Simulation summary

β-trisilicon tetranitride, migration of the S interstitial, neutral charge state | DFT (r2SCAN) (remark: this method missed its lab check) | energy barrier to migration along [0 0 1] 0.77 eV
hexagonal boron nitride, migration of the Ni interstitial, neutral charge state | DFT (r2SCAN) | barrier to migration along the (0 0 1) plane 0.03 eV
Ru (P63/mmc), Si migration by the vacancy mechanism, hcp, on Ru's site, paired with a vacancy of Ru | DFT (r2SCAN) | migration energy (Em) for three-dimensional transport 1.76 eV | maximum E_saddle among steps that move the dopant 0.64 eV | activation energy of diffusion 4.31 eV | E_f^vac 2.89 eV | binding energy of the solute-vacancy pair (positive when bound) 0.34 eV
polar orthorhombic hafnium dioxide, migration of the Cr interstitial, 3+ charge state, unpaired electrons: 3 | RPA+ on r2SCAN's orbitals (remark: this method missed its lab check) | energy barrier to migration along [0 0 1] 3.31 eV
Ge, Cu migration by the interstitial mechanism, diamond-cubic, charge +1 | RPA+ on HSE06's orbitals (remark: The lowest form's or the saddle's largest moves, in the smaller cell and then in HSE06, add up to over 0.8 Å, so HSE06's value is less sure; In this method r2SCAN's two structures are level within 0.03 eV, so they probably aren't its own minimum and saddle, and its own barrier may be higher; The program warned of gap_may_close) | migration energy barrier for 3D percolation 0.00 eV
SiC, Na migration by the interstitial mechanism, 3C, charge +1 | RPA+ on HSE06's orbitals (remark: this method missed its lab check) | migration energy barrier for 3D percolation 2.01 eV
zinc-blende gallium monophosphide, Sn–vacancy pair moving on the Ga sublattice, 2- charge state | DFT (r2SCAN) | migration energy (Em) for three-dimensional transport 2.29 eV | maximum E_saddle among steps that move the dopant 1.80 eV
Cu2(PO4)F (C2/c), F vacancy diffusion, ion charge: -1, path: the easiest | r2SCAN on a learned potential's paths | activation barrier for hopping 0.05 eV
α-quartz germanium oxide, migration of the Ar interstitial, neutral charge state | RPA+ on HSE06's orbitals (remark: this method missed its lab check) | energy barrier to migration along [0 0 1] 0.25 eV
K2S3 (Cmc21), K migration by the vacancy mechanism, charge: 1, path: the easiest | HSE06 on a learned potential's paths | activation barrier for hopping 0.27 eV
rock-salt zirconium(III) nitride, Mn–vacancy pair moving on the Zr sublattice | DFT (r2SCAN) (remark: The lowest form has the vacancy as far from the guest as the definition allows, so they may repel, and be kept together only by the definition) | migration energy (Em) for three-dimensional transport 3.54 eV | maximum E_saddle among steps that move the dopant 1.33 eV
wurtzite aluminium nitride, migration of the Ge interstitial, 4+ charge state | RPA+ on r2SCAN's orbitals (remark: In r2SCAN a form with the displaced host atom further from the guest, or the host further rearranged, lies up to 0.5 eV below the lowest compact form; this method missed its lab check) | hopping barrier within the (0 0 1) plane 2.62 eV
wurtzite zinc monoxide, migration of the Pt interstitial, neutral charge state | hybrid DFT (HSE06) | barrier to migration along the (0 0 1) plane 1.38 eV
La3CuSiSe7 (P6_3), Cu vacancy diffusion, ion charge: 1, path: the easiest | HSE06 on a learned potential's paths | activation barrier for hopping 0.46 eV
rhombohedral lanthanum aluminum oxide, migration of the F interstitial, 1- charge state | hybrid DFT (HSE06) | migration energy (Em) for three-dimensional transport 0.74 eV
WS2 (P63/mmc), Mg migration by the interstitial mechanism, bulk 2H, charge +2 | hybrid DFT (HSE06) | barrier to migration along the (0 0 1) plane 1.05 eV
Si, Al migration by the vacancy mechanism, diamond-cubic, on Si's site, paired with a vacancy of Si, charge 0, unpaired electrons: 1 | hybrid DFT (HSE06) (remark: this method missed its lab check) | migration energy barrier for 3D percolation 1.64 eV
rhombohedral lithium metatantalate, migration of the Pt interstitial, neutral charge state | DFT (r2SCAN) | migration energy (Em) parallel to [2 1 1] 0.76 eV | upper bound to the energy barrier for migration in three dimensions 0.80 eV
GaAl7N8 (Cm), Al vacancy diffusion, ion charge: 3, path: the easiest | HSE06 on a learned potential's paths | activation barrier for hopping 2.13 eV
wurtzite beryllium monoxide, Cu–vacancy pair moving on the Be sublattice, 2- charge state, unpaired electrons: 1 | hybrid DFT (HSE06) | barrier to migration along the (0 0 1) plane 1.99 eV | maximum E_saddle among steps that move the dopant 0.64 eV
bixbyite yttrium(III) oxide, migration of the Ag interstitial, 1+ charge state | RPA+ on r2SCAN's orbitals (remark: this method missed its lab check) | migration energy barrier for 3D percolation 0.53 eV
rock-salt sodium iodide, Na vacancy diffusion, 1- charge state | hybrid DFT (HSE06) | migration energy for a single jump over the shortest distance (4.57 Å) 0.47 eV
wurtzite gallium mononitride, migration of the Br interstitial, 1+ charge state | DFT (r2SCAN) (remark: In r2SCAN a form with the displaced host atom further from the guest, or the host further rearranged, lies up to 0.2 eV below the lowest compact form) | barrier to migration along the (0 0 1) plane 1.14 eV | upper bound to the energy barrier for migration in three dimensions 1.23 eV
anatase titanium(IV) oxide, migration of the H interstitial, 1+ charge state | RPA+ on r2SCAN's orbitals (remark: this method missed its lab check) | hopping barrier within the (0 0 1) plane 0.54 eV
bixbyite scandium(III) oxide, Sc vacancy diffusion, 3- charge state | DFT (r2SCAN) (remark: not checked against measurements) | migration barrier for a second-nearest-neighbor hop of 3.26 Å 2.68 eV
zinc-blende ZnTe, migration of the Al interstitial, 3+ charge state | RPA+ on HSE06's orbitals (remark: In r2SCAN a form with the displaced host atom further from the guest, or the host further rearranged, lies up to 0.5 eV below the lowest compact form; this method missed its lab check) | migration energy barrier for 3D percolation 1.03 eV
stannite Cu2HgGeS4 (I-42m), migration of the Cu interstitial, ion charge: 1, path: the easiest | r2SCAN on a learned potential's paths | activation barrier for hopping 0.38 eV
Ca3GeSe4 (Pmm2), Ca vacancy diffusion, ion charge: 2, path: the easiest | HSE06 on a learned potential's paths | activation barrier for hopping 1.26 eV
β-gallia, migration of the B interstitial, 3+ charge state | DFT (r2SCAN) | migration energy (Em) parallel to [0 1 0] 1.19 eV | upper limit of the migration energy within the (2 0 -1) plane 1.64 eV | upper bound to the energy barrier for migration in three dimensions 2.00 eV
aluminum orthotantalate (AlTaO4) (Pbcn), O vacancy diffusion, ion charge: -2, path: the easiest | r2SCAN on a learned potential's paths | activation barrier for hopping 1.38 eV
ordered ferroelectric hafnium zirconate, migration of the N interstitial, 3+ charge state | CCSD(T) embedded in RPA+ (remark: this method missed its lab check) | energy barrier to migration along [1 -1 0] 1.19 eV
zinc-blende ZnS, migration of the Ru interstitial, neutral charge state, unpaired electrons: 2 | hybrid DFT (HSE06) (remark: this method missed its lab check) | migration energy barrier for 3D percolation 0.70 eV